[DFT-r2SCAN] CaPd4P3 [No. 123]: shear modulus = 46.4 GPa, tensile modulus = 125 GPa, lateral contraction ratio ν = 0.35, density = 7.18 g/cc, bulk modulus of elasticity = 135 GPa, universal anisotropy index A^U = 0.11
[DFT-r2SCAN] Bi(BF4)3 [No. 176]: hole effective mass along the c axis = 4.2 mₑ
[DFT-r2SCAN] HfV2 [I4122]: CIE 1976 lightness = 81, CIE a* = -1, colour coordinate b* = 1, chroma (C*ab) = 1
[DFT-r2SCAN] Hf2Ni5N [No. 147] (remark: the magnetic order is undecided): magnetic moment per atom = 0.00 Bohr magnetons per atom
[DFT (LDA)] GaAlSb2 [No. 25] (remark: doubtful: it includes the strain energy of another functional's geometry): energy relative to the P-4m2 ordering with 22% unlike pairs = 1.549 meV per atom
[DFT-r2SCAN] SrCa2V2O8 [No. 166] (remark: elastically unstable): density = 3.89 g/cc
[DFT-r2SCAN] CrNb14N15 [No. 189]: shear modulus = 168 GPa, tensile modulus = 423 GPa
[PBEsol+DMFT] TiAlSe [No. 129], in the ZrAlSe lattice: max. long-lived d moment (PM state) = 0.254 μB, instantaneous d-shell moment (maximum over sites) = 1.623 μB, effective mass enhancement = 1.215
[DFT-r2SCAN] Al5O3N3 [No. 25]: high-frequency edge of the phonon DOS = 1083 cm^-1, frequency of the highest longitudinal optical (LO) mode at the Γ point = 1083 cm^-1, average phonon frequency ⟨ω⟩ = 515 cm^-1, θD (from mean phonon frequency) = 988 K, largest frequency gap in the phonon band structure = 57 cm^-1, E_ZPE = 95.8 meV per atom
[r2SCAN+rVV10] NiAu2AgIn [No. 156]: formation energy per atom = 0.02 eV atom⁻¹
[r2SCAN+SOC] Ca3In2P4 [No. 58], electrons as charge carriers: absolute Seebeck coefficient S(T = 300 K) at doping level N = 1e+18 cm⁻³ = -470 μV K⁻¹, absolute Seebeck coefficient S(T = 300 K) at doping level N = 1e+19 cm⁻³ = -277 μV K⁻¹, absolute Seebeck coefficient S(T = 300 K) at doping level N = 1e+20 cm⁻³ = -116 μV K⁻¹, absolute Seebeck coefficient S(T = 300 K) at doping level N = 1e+21 cm⁻³ = -19 μV K⁻¹
[HSE06+SOC] double perovskite barium indium tantalate, hole-type charge carriers: absolute Seebeck coefficient S(T = 900 K) at doping level N = 1e+18 cm⁻³ = 874 μV K⁻¹, absolute Seebeck coefficient S(T = 900 K) at doping level N = 1e+19 cm⁻³ = 676 μV K⁻¹, absolute Seebeck coefficient S(T = 900 K) at doping level N = 1e+20 cm⁻³ = 478 μV K⁻¹, absolute Seebeck coefficient S(T = 900 K) at doping level N = 1e+21 cm⁻³ = 280 μV K⁻¹
[WC] Mg2SnTe4 [I-42m]: formation energy per atom = -0.46 eV atom⁻¹
[DFT-r2SCAN] TlAg2GaF6 [No. 148]: energy separation between the two highest valence bands = 0.00 eV
[DFT-r2SCAN] Ca2Pt3PdSi4 [No. 21], neutral Va(Pt) (5-fold site), 30 atoms per supercell: density of electronic states g(E) within roughly 0.4 eV on either side of the Fermi level = 0.410 states/eV per atom
[PET-OMAD-S (machine-learned potential)] CdIn2SiO6 [R3], +2.25% biaxial strain in the (0001) plane: total energy per atom referenced to zero strain = 12.53 meV per atom, average of the two in-plane principal stresses (tension taken as positive) = 7.921 GPa
[DFT-r2SCAN] Gd2WO6 [No. 13], T/K = 600: κL = 2.4 W/(m K), lattice thermal conductivity κ_pure of isotopically pure material = 2.4 W/(m K), lattice thermal conductivity at a grain size of 100 nm = 2.0 W/(m K), lattice contribution to the thermal diffusivity = 0.81 mm²/s, CV = 2.98 MJ/(m³ K), heat-capacity-weighted anharmonic phonon linewidth as a percentage of frequency = 4.5
[r2SCAN+U] ZnTiV(PO4)3 [Cc]: spontaneous magnetization = 0.11 T
[DFT-r2SCAN] Ca4CeN4 [No. 12], T/K = 300: median mean free path of heat carriers = 28 nm, median group speed of heat-conducting phonon modes = 3.3 km s⁻¹, median relaxation time of heat-carrying phonons = 7.2 ps
[DFT-r2SCAN] Sr2PdPtSn4 [No. 38]: resistivity–mean free path product along the worst axis = 23.8 ×10⁻¹⁶ Ω m²
[r2SCAN+U] CoSn2V3(PO4)6 [No. 1]: density of states effective mass for electrons = 10 mₑ, conduction-band effective DOS at 300 K = 8.4e+20 per cm³, E(next same-spin CB) − E(lowest CB) = 0.01 eV, ΔE from CBM to opposite-spin CBM = 0.83 eV, hole eff. mass = 11 mₑ, valence band DOS mass = 5.6 mₑ
[DFT-r2SCAN] HfCo4Ni [No. 216]: λ at the reflectance dip = 510 nm, dip reflectance = 55 %
[r2SCAN+rVV10] La6Si2AsI3 [C2/m]: absorption cross section per particle volume (C_abs/V) for a small sphere immersed in water, 400 to 700 nm = 12 μm²/μm³, absorption cross section per particle volume (C_abs/V) for a small sphere immersed in water, 700 to 1350 nm = 15 μm²/μm³
[DFT-r2SCAN] Pd5CuAu6 [No. 71]: ε2 at 0.5 eV excluding the intraband (Drude) term = 37, ε2 at 0.75 eV excluding the intraband (Drude) term = 28, ε2 at 1 eV excluding the intraband (Drude) term = 26, ε2 at 1.25 eV excluding the intraband (Drude) term = 24, ε2 at 1.5 eV excluding the intraband (Drude) term = 21, ε2 at 2 eV excluding the intraband (Drude) term = 15
[DFT-r2SCAN] CaNb4O6 [No. 123]: mean imaginary part of the interband dielectric function from 800 to 2500 nm = 8.1
[SCAN+rVV10] InGa3N3As [P3m1] (remark: doubtful: the cell isn't fully relaxed): volume = 14.9 Å³ per atom
[DFT-r2SCAN] Pd12Pt5Ag [No. 12]: unsigned on-site spin magnetic moment (Pd, w/ SOC) = 0.12 μB, unsigned on-site spin magnetic moment (Pt, w/ SOC) = 0.15 μB, spin contribution to the total magnetic moment with SOC = 2.12 μB per formula unit
[r2SCAN+rVV10] InGe2Sb [I-42d]: blueshift of the highest-frequency Raman-active mode under 1% linear compression = 8.06 cm^-1
[DFT-r2SCAN] Ta5V [P-3m1]: density = 15.27 g/cc, average nearest-neighbour interatomic distance = 2.791 Å, length of lattice vector a = 4.608 Å, c = 5.651 Å, ⟨d⟩ from the V site to its 8 NNs = 2.809 Å
[DFT-r2SCAN] NbTaC2 [No. 99]: formation energy per atom = -0.72 eV atom⁻¹
[PBEsol+SOC] NaPt3B [No. 191]: plasma energy ħω_p = 5.1 eV, root-mean-square Fermi velocity = 0.70 ×10⁶ m/s, N(EF) for both spins = 0.30 per eV per atom, total e–ph coupling constant = 0.22, transport EPC parameter = 0.22, phonon energy at which the cumulative transport electron-phonon coupling reaches half its total = 11 meV
[DFT-r2SCAN] MoFeRh14 [No. 123]: magnetic moment per atom = 0.00 Bohr magnetons per atom